Computed values

compound & symmetry & system & method & result \\
\hline
AcTe2Tl & #141 & - & r2SCAN+rVV10 & static relative permittivity 18.1 \\
wolframite-type manganese molybdate & - & - & r2SCAN+U+rVV10 & smaller of the donor d-orbital contribution to the VBM and the acceptor d-orbital contribution to the CBM 50 % \\
Cl6GeMnRb2 & #225 & - & HSE06 hybrid DFT & calculated band gap 3.59 eV \\
Rh2P & Fm-3m & - & SevenNet-0 (machine-learned potential) & heat of formation -0.72 eV atom⁻¹ \\
LaS4Y & #4 & - & r2SCAN+rVV10 & heat of formation -2.10 eV atom⁻¹ \\
LaFeGe3 & I4mm & no spin & r2SCAN meta-GGA & rigidity modulus 57 GPa; elastic modulus 144 GPa \\
RbK2Au3As2 & R-3m & - & HSE06 hybrid DFT & calculated band gap 1.44 eV \\
CTaTi & #160 & - & GGA-PBEsol & direction-averaged ρλ 10.09 10⁻¹⁶ Ω m²; in-plane ρ_0 × λ (⊥ c) 11.70 10⁻¹⁶ Ω m²; bulk resistivity × MFP, c direction 7.910 10⁻¹⁶ Ω m²; VRH Poisson's ratio 0.394 \\